{"formula": "La-Ni-Ir compound La8NiIr5", "sg": "I-4", "xc": "the Boltzmann equation for a metal (on r2SCAN's electron-phonon coupling, with PBEsol's spin-orbit correction)", "mean free path of electrons at 300 K in r2SCAN, with any correction for spin-orbit coupling [nm]": 3.4, "phonon-limited resistivity at 300 K in r2SCAN, with any correction for spin-orbit coupling [μΩ cm]": 101.68, "resistivity at 300 K of a square wire 8 nm wide in r2SCAN, with any correction for spin-orbit coupling [μΩ cm]": 134.0, "Drude lifetime of the electrons at 300 K in r2SCAN, with any correction for spin-orbit coupling [fs]": 8.1, "ratio of the highest to the lowest resistivity by direction": 1.10, "phonon-limited resistivity at 300 K along the best direction [μΩ cm]": 98.67}
{"formula": "vanadium ruthenium carbide (V2RuC)", "sg": "P6_3/mmc", "xc": "phonons alone in r2SCAN, at 300 K", "mean free path of electrons at 300 K in r2SCAN, with any correction for spin-orbit coupling [nm]": 2.7, "phonon-limited resistivity at 300 K [μΩ cm]": 34.90}
{"formula": "WC-type molybdenum monocarbide", "xc": "phonons alone in r2SCAN, at 300 K", "mean free path of electrons at 300 K in r2SCAN, with any correction for spin-orbit coupling [nm]": 22.5, "phonon-limited resistivity at 300 K in r2SCAN, with any correction for spin-orbit coupling [μΩ cm]": 8.43}
{"formula": "CdGe2As2", "sg": "R-3m", "xc": "phonons alone in r2SCAN, at 300 K", "mean free path of electrons at 300 K in r2SCAN, with any correction for spin-orbit coupling [nm]": 7.8, "phonon-limited resistivity at 300 K [μΩ cm]": 22.60}